First-principles data

DFT-r2SCAN predicts that LaInWO6 (P-31c) has a size of the O NMR quadrupolar coupling CQ of 1.13 MHz and a frequency of the uppermost O NQR line of 0.303 MHz.
r²SCAN+rVV10 gives Nb2MoSe6 (C2/m) a size of the Mo NMR quadrupolar coupling CQ of 5.47 MHz and a frequency of the uppermost Mo NQR line of 1.58 MHz.